DFT results

| compound | symmetry | theory | result |
|---|---|---|---|
| Hf2AgNi | #38 | r²SCAN | unit cell volume (Z = 2) 143.6 Å³ |
| Li5Cr9O14 | #6 | r2SCAN+U | unit cell volume 267.4 Å³; number of formula units Z 1; volume per atom 9.550 Å³ |
| VAs | P63/mmc | PBEsol | unit cell volume (4 atoms) 58.40 Å³ |
| Fe8Al3B6 | #65 | r²SCAN | unit cell volume (34 atoms) 322.0 Å³ |
| PdSeO3 | #62 | r²SCAN | unit cell volume 278.0 Å³; number of formula units Z 4 |
| hcp Zn | #194 | PBE | unit cell volume (2 atoms) 30.28 Å³; volume per atom 15.14 Å³ |
| W2Se3S | P21/m | r2SCAN+rVV10 | unit cell volume 241.0 Å³; number of formula units Z 2 |
| FeV3S4Cl4 | #9 | r2SCAN+D4 | unit cell volume 960.5 Å³; number of formula units Z 4; volume per atom 20.01 Å³ |
| Ni3Zn | #221 | PBEsol | unit cell volume (4 atoms) 43.62 Å³ |
| CrAg5 | #65 | MS0 | unit cell volume 201.2 Å³; number of formula units Z 2; volume per atom 16.76 Å³ |
| Ba16GaAl31O64 | #1 | r²SCAN | unit cell volume 1669 Å³; number of formula units Z 1 |
| ScTaO4 | #65 | MACE-MPA-0 (machine-learned potential) | unit cell volume (12 atoms) 146.0 Å³ |